Computed values

| compound | symmetry | system | method | result |
|---|---|---|---|---|
| triclinic C8H7N9O8 | P-1 | - | r2SCAN+rVV10 | hole mass (at 23° from [110]) 6.3 m_e; hole mass (at 19° from c) 13 m_e; hole mass (at 20° from [1−1−1]) 45 m_e |
| alpha-P3N5 | C2/c | temp. 300 K | r²SCAN | frequency below which heat is carried (50%) 150 cm-1; frequency below which heat is carried (90%) 407 cm-1 |
| rhombohedral Li6Pd2Si(11-20) slab | R-3m | - | r²SCAN | surface energy 0.76 J/m2 |
| lenaite (AgFeS2) | - | - | r²SCAN | electron density of states mass 1.4 m_e; effective density of conduction states at 300 K 4.1e+19 per cm³; distance to the next conduction band of its spin 0.17 eV; hole mass 1.1 m_e; hole density of states mass 1.9 m_e; effective density of valence states at 300 K 6.4e+19 per cm³ |